Calculated properties

## Al3InP2AsSb (P1)
DFT (PBEsol) results
empirically estimated Vickers hardness: 5.402 GPa
speed of sound (longitudinal, polycrystalline): 5.463 km/s
isotropic aggregate V_S: 3.024 km/s
θ_D^el: 347.2 K